Simulation summary

DFT-r2SCAN run on CaSnO3 [Pnma] finished: volume of the unit cell = 247.4 Å³, number of formula units Z = 4
HSEsol run on orthorhombic Al2 Fe3 Si4 [Cmcm] finished: unit cell volume (Z = 4) = 424.4 Å³
DFT-r2SCAN run on Sc3C2 [R-3m] finished: unit cell volume (hexagonal axes, Z = 3) = 252.5 Å³
r2SCAN+U run on rutile vanadium(IV) oxide [P4₂/mnm] finished: unit cell volume (Z = 2) = 59.28 Å³
DFT-HSE06 run on cubic H1 Hf1 N1 [F-43m] finished: unit-cell volume (12 atoms) = 119.9 Å³, volume per atom = 9.990 Å³
r2SCAN+U run on trigonal Np1 O8 P2 Rb2 [P-3] finished: unit-cell volume = 236.2 Å³, number of atoms in the cell = 13
DFT-r2SCAN run on SrGa4S7 [C2/c] finished: volume of the unit cell (Z = 4) = 1180 Å³, volume per atom = 24.57 Å³
DFT-r2SCAN run on cubic bismuth monoselenide [Fm-3m] finished: unit cell volume (8 atoms) = 229.9 Å³, volume per atom = 28.74 Å³